DFT results

| Compound | Symmetry | Case | Method | Surface energy [J/m²] |
|---|---|---|---|---|
| K₃BAs₂ (1 1 -1) surface | C2/c | - | r²SCAN | 0.23 |
| Zr₂Ni₃Si (0001) surface | P6₃/mmc | ISPIN = 1 | r²SCAN | 2.07 |
| NiBi₂ (2 0 -1) surface | C2/m | a half layer of Bi termination above Bi | r²SCAN | 0.24 |
| TlNdTe2 | R-3m | (0001) surface, ending in half a plane of Tl over Te | r2SCAN+rVV10 | 0.32 |
| Mg4VO5 | I4/mmm | (110) surface | r2SCAN+U | 1.14 |
| L21 Ru₂TiGe (1 0 0) surface | - | a half layer of Ru termination above TiGe | r²SCAN | 2.85 |
| ScSiSb (1 1 3) surface | P4/nmm | - | r²SCAN | 0.67 |
| Li₂SrAsH (1 0 0) surface | Cmcm | 8.4-Å-thick slab | SG4 | 0.73 |